{"formula": "Zr8Ga4CN3", "sg": "P-3m1", "xc": "r2SCAN", "Fermi-level DOS projected onto Zr 4d orbitals (per eV per Zr atom)": 0.51, "Fermi-level DOS projected onto Ga 4s orbitals (per eV per Ga atom)": 0.011, "Fermi-level DOS projected onto Ga 4p orbitals (per eV per Ga atom)": 0.17, "Fermi-level DOS projected onto C 2p orbitals (per eV per C atom)": 0.034, "Fermi-level DOS projected onto N 2p orbitals (per eV per N atom)": 0.039}
{"formula": "trigonal La₃MgCo₈", "sg": "#156", "xc": "r2SCAN", "Fermi-level DOS projected onto La 5d orbitals (per eV per La atom)": 0.43, "Fermi-level DOS projected onto La 4f orbitals (per eV per La atom)": 0.089, "Fermi-level DOS projected onto Co 3d orbitals (per eV per Co atom)": 0.60}
{"formula": "orthorhombic Ni₆Cu₅As", "sg": "#71", "xc": "r2SCAN", "Fermi-level DOS projected onto Ni 3d orbitals (per eV per Ni atom)": 0.55, "Fermi-level DOS projected onto Cu 3d orbitals (per eV per Cu atom)": 0.16, "Fermi-level DOS projected onto As 4s orbitals (per eV per As atom)": 0.052, "Fermi-level DOS projected onto As 4p orbitals (per eV per As atom)": 0.25}
{"formula": "hexagonal Ag₆InBi", "sg": "#187", "xc": "r2SCAN", "Fermi-level DOS projected onto Ag 4d orbitals (per eV per Ag atom)": 0.044, "Fermi-level DOS projected onto In 5s orbitals (per eV per In atom)": 0.076, "Fermi-level DOS projected onto In 5p orbitals (per eV per In atom)": 0.59, "Fermi-level DOS projected onto Bi 6s orbitals (per eV per Bi atom)": 0.033, "Fermi-level DOS projected onto Bi 6p orbitals (per eV per Bi atom)": 0.53}